{"formula": "Mg₃S₂Se", "sg": "I4̄m2", "xc": "PBE+D4+U", "conventional cell volume [Å³]": 282.0, "number of formula units Z": 2}
{"formula": "K5AuAs2", "sg": "P63/mmc", "xc": "r2SCAN+rVV10", "conventional cell volume [Å³]": 535.5, "number of formula units Z": 2}
{"formula": "CaMnGe", "sg": "P-62m", "xc": "r²SCAN", "conventional cell volume [Å³]": 189.1, "number of atoms in the cell": 9, "volume per atom [Å³]": 21.01}
{"formula": "Ge18SnC5", "sg": "P31m", "xc": "GGA-PBEsol", "conventional cell volume (24 atoms) [Å³]": 438.9}
{"formula": "barium silver telluride BaAg₂Te₂", "sg": "I4/mmm", "xc": "TM", "conventional cell volume [Å³]": 281.0, "number of atoms in the cell": 10}
{"formula": "Fe₃Ni₆Ge₃O₁₆", "sg": "C2", "xc": "r²SCAN", "conventional cell volume [Å³]": 564.5, "number of atoms in the cell": 56}
{"formula": "potassium thallium chloride K₂TlCl₃", "sg": "Immm", "xc": "r²SCAN", "conventional cell volume [Å³]": 382.7, "number of formula units Z": 2}
{"formula": "AlInAsSb", "sg": "R3m", "xc": "PET-MAD-S 1.6 (machine-learned potential)", "conventional cell volume (hexagonal axes) [Å³]": 346.7, "number of formula units Z": 3}
{"formula": "tetragonal MnN", "xc": "r²SCAN", "conventional cell volume (4 atoms) [Å³]": 36.88}
{"formula": "RuZr₂ThBa₂₄O₃₂", "sg": "P4/mmm", "xc": "r2SCANh", "conventional cell volume (60 atoms) [Å³]": 1263, "volume per atom [Å³]": 21.05}
{"formula": "BaFe2HfO6", "sg": "P4/mmm", "xc": "GGA-PBEsol", "remark": "doubtful", "conventional cell volume (Z = 1) [Å³]": 106.3}
{"formula": "In6P4SbAs", "sg": "C222", "xc": "PET-OMAD-S (machine-learned potential)", "conventional cell volume [Å³]": 654.0, "number of formula units Z": 2}
{"formula": "titanium zirconium nickel silicide Ti₂ZrNi₄Si₄", "sg": "Immm", "xc": "vdW-DF2", "conventional cell volume [Å³]": 312.1, "number of formula units Z": 2}
{"formula": "SnGeS₂", "sg": "P4/mmm", "xc": "GGA-PBEsol", "conventional cell volume [Å³]": 85.74, "number of formula units Z": 1}
{"formula": "PtCu3Al6", "sg": "P3m1", "xc": "r2SCAN-L", "conventional cell volume (10 atoms) [Å³]": 150.4, "volume per atom [Å³]": 15.04}
{"formula": "BaBiBO₆Te", "sg": "R3", "xc": "r²SCAN", "conventional cell volume (hexagonal axes, 30 atoms) [Å³]": 481.5}
{"formula": "intermetallic TaRh", "sg": "Pmma", "xc": "r²SCAN", "conventional cell volume (12 atoms) [Å³]": 187.5, "volume per atom [Å³]": 15.63}
{"formula": "intermetallic MgIrNiGa", "sg": "F4̄3m", "xc": "DFT-LDA", "conventional cell volume [Å³]": 208.3, "number of formula units Z": 4}
{"formula": "sodium niobium oxide NaNbO₃", "sg": "R3c", "xc": "r²SCAN", "conventional cell volume (hexagonal axes) [Å³]": 358.1, "number of atoms in the cell": 30}
{"formula": "HgAg₂Cl₂Br₂", "sg": "C2", "xc": "GGA-PBEsol", "conventional cell volume [Å³]": 405.2, "number of atoms in the cell": 14, "volume per atom [Å³]": 28.95}
{"formula": "SnSi3O8", "sg": "R3m", "xc": "rigid-ion Morse (force field)", "conventional cell volume (hexagonal axes) [Å³]": 706.8, "number of atoms in the cell": 36}
{"formula": "intermetallic Ta₅Au₃", "sg": "P4/mmm", "xc": "MACE-MPA-0 (machine-learned potential)", "conventional cell volume (Z = 1) [Å³]": 142.9, "volume per atom [Å³]": 17.86}
{"formula": "AlOsRu₂ScSi₃", "sg": "P1̄", "xc": "r²SCAN", "conventional cell volume (16 atoms) [Å³]": 234.4}
{"formula": "Nb₄C₄N", "sg": "Cm", "xc": "GGA-PBE", "conventional cell volume (18 atoms) [Å³]": 216.5, "volume per atom [Å³]": 12.03}
{"formula": "1T-Nb₂CS₂", "xc": "vdW-DF3-opt2", "conventional cell volume [Å³]": 79.25, "number of atoms in the cell": 5}
{"formula": "B5C2N5", "sg": "Pmma", "xc": "r²SCAN", "conventional cell volume [Å³]": 673.2, "number of formula units Z": 6, "volume per atom [Å³]": 9.350}
{"formula": "rock-salt SnAs", "xc": "DFT-LDA", "conventional cell volume [Å³]": 182.2, "number of atoms in the cell": 8}
{"formula": "zinc-blende InP", "sg": "F-43m", "xc": "GGA-PBE", "conventional cell volume [Å³]": 211.4, "number of formula units Z": 4}
{"formula": "intermetallic NaSrAu₂", "sg": "Fm3̄m", "xc": "GGA-PBEsol", "conventional cell volume [Å³]": 385.1, "number of atoms in the cell": 16}
{"formula": "WTaCO", "sg": "P3m1", "xc": "PET-OMAD-S (machine-learned potential)", "conventional cell volume [Å³]": 49.86, "number of atoms in the cell": 4}
{"formula": "CuAgIn12Bi2", "sg": "I4/mmm", "xc": "r²SCAN", "conventional cell volume (Z = 2) [Å³]": 814.4}
{"formula": "FeNiB2", "sg": "Pmc21", "xc": "DFT-LDA", "conventional cell volume (8 atoms) [Å³]": 60.24}